{"formula": "Mg3Hg2ZnS6", "sg": "P3m1, no. 156", "xc": "r²SCAN+SOC", "unit-cell volume (12 atoms) [Å³]": 278.1}